PET-OMat-S (machine-learned potential) gives Co4InNi (space group P-6m2) a lowest ω_opt(Γ) (< 0 if imaginary) of 60.21 1/cm.

HSE gives AcRhH6 (space group R-3m) (-1% biaxial strain in the (0001) plane) a lowest ω_opt(Γ) (< 0 if imaginary) of 84.97 1/cm.

r²SCAN gives chalcopyrite silver indium diselenide (space group I4̄2d) (uniaxial [110] strain of -4.5%) a lowest ω_opt(Γ) (< 0 if imaginary) of 22.02 1/cm.

r²SCAN gives ordered Si₀.₅Ge₀.₁₂₅Sn₀.₃₇₅ (space group Pmm2) (under biaxial strain of -0.8% in the (010) plane) a lowest ω_opt(Γ) (< 0 if imaginary) of 68.04 1/cm.

MACE-MPA-0 (machine-learned potential) predicts that Pd3SnSe5 (space group R3) has a lowest ω_opt(Γ) (< 0 if imaginary) of 72.07 1/cm.

r²SCAN predicts that YAsO₃ (space group R3m) has a lowest ω_opt(Γ) (< 0 if imaginary) of 145.4 1/cm, an average high-frequency dielectric constant of 3.227, a n_avg (long-wavelength limit, mean over directions) of 1.796 and a signed birefringence (nε − nω) of -0.080.

GGA-PBEsol gives InGa₂AsSb₂ (space group P3m1) a lowest ω_opt(Γ) (< 0 if imaginary) of 33.42 1/cm.

r2SCAN+rVV10 gives MgGeS₂ (space group P6₃mc) a lowest ω_opt(Γ) (< 0 if imaginary) of 25.55 1/cm.

r²SCAN predicts that ordered PtI₀.₅Br₁.₅ (space group P1) has a lowest ω_opt(Γ) (< 0 if imaginary) of 28.71 1/cm, an average high-frequency dielectric constant of 6.322 and a n_avg (long-wavelength limit, mean over directions) of 2.514.

SevenNet-l3i5 (machine-learned potential) predicts that Ta7Cr (space group Cmmm) has a lowest ω_opt(Γ) (< 0 if imaginary) of 55.75 1/cm.

HSE gives rhombohedral Sb (space group R-3m) (+1% biaxial strain in the (11-20) plane, other dimensions held) a lowest ω_opt(Γ) (< 0 if imaginary) of 128.2 1/cm.

HSE gives K₂MgTiTe₄ (space group I4̄2m) a lowest ω_opt(Γ) (< 0 if imaginary) of 50.82 1/cm.

DFT-LDA predicts that Pd₄AuCuSn₂ (space group Pmmm) has a lowest ω_opt(Γ) (< 0 if imaginary) of 63.22 1/cm.

r²SCAN gives CsRb2InBr3Cl (space group Pm) (+1.6% biaxial strain in the (001) plane, other dimensions held) a lowest ω_opt(Γ) (< 0 if imaginary) of -25.20 1/cm, an average high-frequency dielectric constant of 2.784 and a n_avg (long-wavelength limit, mean over directions) of 1.669.

HSE predicts that HfTiN₂S (space group I4mm) (under biaxial strain of +0.5% in the (001) plane) has a lowest ω_opt(Γ) (< 0 if imaginary) of 61.63 1/cm.

PET-OMAD-S (machine-learned potential) gives CaPt₃B (space group P4mm) a lowest ω_opt(Γ) (< 0 if imaginary) of 90.72 1/cm.

HSE gives MgP4O8 (space group P-1) a lowest ω_opt(Γ) (< 0 if imaginary) of -513.5 1/cm.

rVV10 gives Nb₃Te₂ (space group I4/mmm) (under biaxial strain of +2% in the (001) plane) a lowest ω_opt(Γ) (< 0 if imaginary) of 45.27 1/cm.

In experiments on MgGa2O4 (spinel, Fd-3m), the refractive index is 1.869 (single crystal, at 800 nm, ellipsometry). r²SCAN gives magnesium gallate (MgGa₂O₄) (space group Cmcm) a lowest ω_opt(Γ) (< 0 if imaginary) of 55.57 1/cm, an average high-frequency dielectric constant of 3.801 and a n_avg (long-wavelength limit, mean over directions) of 1.950.

GGA-PBEsol predicts that Al5NP4 (space group I-4) has a lowest ω_opt(Γ) (< 0 if imaginary) of 159.2 1/cm, an average high-frequency dielectric constant of 8.482, an average lattice thermal conductivity at 300 K of 44.02 W/(m K), a κL (⊥ c, 300 K) of 44.90 W/(m K), a κL,c(300 K) of 42.25 W/(m K) and a mean phonon thermal conductivity κph at 300 K, excluding phonon-isotope scattering of 44.02 W/(m K).

GGA-PBEsol gives HfMoCu (space group P4/nmm) a lowest ω_opt(Γ) (< 0 if imaginary) of 74.42 1/cm.

SevenNet-0 (machine-learned potential) gives ordered In₀.₄Al₀.₆As₀.₆Sb₀.₄ (space group Imm2) a lowest ω_opt(Γ) (< 0 if imaginary) of 36.67 1/cm.

DFT-LDA gives ordered Hg₀.₂₅Zn₀.₇₅Te (space group P4̄3m) a lowest ω_opt(Γ) (< 0 if imaginary) of 32.79 1/cm.

HISS predicts that Zr₃Ti₂Zn (space group P4/mmm) has a lowest ω_opt(Γ) (< 0 if imaginary) of 100.2 1/cm.